First-principles data

Ba2CuTeO6 (C2/m) by DFT-PBEsol => spin moment of Cu 0.52 μB